DFT results

LaI<sub>5</sub> in P2<sub>1</sub>2<sub>1</sub>2, #18 was studied in r²SCAN+rVV10, where its E<sub>f</sub> equals -1.16 eV atom⁻¹. Within r²SCAN+U, Rb<sub>2</sub>ScCrF<sub>6</sub> in Fm-3m, #225 is found to have an E<sub>f</sub> of -3.20 eV atom⁻¹. ordered AlP<sub>0.25</sub>As<sub>0.75</sub> in I-42m, #121 was studied in GGA-PBE, where its E<sub>f</sub> equals -0.52 eV atom⁻¹. Within r²SCAN+rVV10, La<sub>2</sub>ThC<sub>2</sub> in P-3m1, #164 is found to have an E<sub>f</sub> of -0.32 eV atom⁻¹. Within r2SCAN meta-GGA, Ti<sub>2</sub>RhB<sub>2</sub> in P4/mbm, #127 is found to have an E<sub>f</sub> of -0.94 eV atom⁻¹. Within r2SCAN meta-GGA, double perovskite Ba<sub>2</sub>InSbO<sub>6</sub> is found to have an E<sub>f</sub> of -2.46 eV atom⁻¹. LuZr<sub>2</sub>N<sub>2</sub> in R-3m, #166 was studied in r2SCAN meta-GGA, where its E<sub>f</sub> equals -1.60 eV atom⁻¹. Within r2SCAN meta-GGA, yellow thallium(I) iodide is found to have an E<sub>f</sub> of -0.87 eV atom⁻¹. In the lab, it shows a formation enthalpy of -123.7 kJ/mol (rhomb, 298 K).